DFT results

compound, symmetry, method, result
monoclinic AgAsS₂, "Cc, no. 9", r2SCAN, conventional cell volume (Z = 4) 341.9 Å³
CH4As2Te, P21/c, HSE06+D3(BJ), conventional cell volume 579.6 Å³; number of formula units Z 4
pyrochlore PbReO₃, -, r2SCAN, conventional cell volume 1130 Å³; number of formula units Z 16
tetragonal HfTiS₄, "I4̄m2, no. 119", PET-OMat-S (machine-learned potential), conventional cell volume 268.0 Å³; number of formula units Z 2; volume per atom 22.33 Å³
PdSnSe4, P21/c, rVV10, conventional cell volume 302.3 Å³; number of atoms in the cell 12; volume per atom 25.19 Å³
rhombohedral Ca₄Pd₂Au, "R3̄m, no. 166", r2SCAN, "conventional cell volume (hexagonal axes, Z = 3) 533.6 Å³"
Pd3CuAu4, C2/m, r2SCAN, conventional cell volume 253.0 Å³; number of atoms in the cell 16; volume per atom 15.81 Å³
BaFe4S5, C2/m, r2SCAN, conventional cell volume 934.8 Å³; number of formula units Z 4
trigonal Rb₃RaH₅, "P3̄m1, no. 164", r2SCAN, conventional cell volume 455.4 Å³; number of atoms in the cell 18
tetragonal NbPt₄, "I4/m, no. 87", HSE06, conventional cell volume 154.4 Å³; number of formula units Z 2
orthorhombic PrMgGa₃, "Cmcm, no. 63", r2SCAN, conventional cell volume (20 atoms) 437.4 Å³; volume per atom 21.87 Å³
monoclinic YLu₃S₄Te₂, "C2, no. 5", PET-OMat-S (machine-learned potential), conventional cell volume 578.8 Å³; number of formula units Z 2
GdRu2Si, Cmcm, r2SCAN, conventional cell volume (16 atoms) 266.6 Å³
PbSnSTe, P2/m, PBEsol, conventional cell volume (8 atoms) 225.9 Å³
Au8Zn2Sn, C2/m, r2SCAN, conventional cell volume (22 atoms) 398.9 Å³
orthorhombic ThPd, "Pnma, no. 62", r2SCAN, conventional cell volume 195.4 Å³; number of formula units Z 4; volume per atom 24.42 Å³
rhombohedral Ti₃Mo₃Sb₂, "R32, no. 155", r²SCAN+SOC, "conventional cell volume (hexagonal axes, Z = 3) 399.8 Å³; volume per atom 16.66 Å³"
orthorhombic InGeTe₂, "Imma, no. 74", PBEsol, conventional cell volume 876.4 Å³; number of atoms in the cell 32
trigonal In₂HfN₃, "P3̄m1, no. 164", r²SCAN+SOC, conventional cell volume (6 atoms) 75.52 Å³
tetragonal Mg₂HgSeTe₂, "I4̄m2, no. 119", PBEsol+D3(BJ), conventional cell volume 359.7 Å³; number of atoms in the cell 12; volume per atom 29.98 Å³
hexagonal NaTlIn₂C₂, "P6̄m2, no. 187", PET-MAD-S 1.6 (machine-learned potential), conventional cell volume (6 atoms) 121.8 Å³
tetragonal URhGa₅, "P4/mmm, no. 123", LDA, conventional cell volume (Z = 1) 118.2 Å³
rhombohedral CaCdO₂, "R3̄m, no. 166", SevenNet-l3i5 (machine-learned potential), "conventional cell volume (hexagonal axes, 12 atoms) 166.6 Å³"
monoclinic Cs₂H₂F, "C2/m, no. 12", r²SCAN+rVV10, conventional cell volume (Z = 4) 513.4 Å³
NbCoC2, P4/nmm, r2SCAN, conventional cell volume 74.88 Å³; number of formula units Z 2
orthorhombic Hf₂TiMoSi₄, "Pmmm, no. 47", PET-MAD-S 1.6 (machine-learned potential), conventional cell volume 126.8 Å³; number of atoms in the cell 8
ThRh3, Pm-3m, vdW-DF3-opt2, conventional cell volume 69.00 Å³; number of atoms in the cell 4; volume per atom 17.25 Å³
orthorhombic AuAlTe₂, "Pna2₁, no. 33", HSE06, conventional cell volume (Z = 4) 479.7 Å³
PdPtTe2, P-3m1, r²SCAN+rVV10, conventional cell volume 86.24 Å³; number of atoms in the cell 4
orthorhombic MgV₂O₅, "Cmcm, no. 63", HSE06, conventional cell volume 403.2 Å³; number of formula units Z 4
rhombohedral NaScSeTe, "R3m, no. 160", mBEEF, "conventional cell volume (hexagonal axes, Z = 3) 310.6 Å³"
CdSiN2, I-42d, LDA, conventional cell volume (16 atoms) 184.2 Å³